monoclinic potassium manganese oxide KMn3O6 (space group P2_1/c) by r2SCAN+U → unit cell volume 561.2 Å³, number of formula units Z 4
orthorhombic SiSe (space group Pnma) by r2SCAN+D4 → volume of the conventional unit cell 175.7 Å³, number of formula units Z 4, volume per atom 21.96 Å³